formula; symmetry; theory; remark; result
Fm-3m TaN(100) on P4/nmm NdOBr(001); -; r2SCAN+rVV10; this method failed a lab check: work of separation; work of interfacial separation 0.554 J m-2
Sr2TiS8O28; P21/c; r2SCAN with spin–orbit coupling; -; "spin splitting of the valence band 0.00 meV; valence-band spin-splitting coefficient α 0.00 eV Å; spin splitting ΔCB 0.00 meV; conduction-band spin-splitting coefficient α 0.00 eV Å"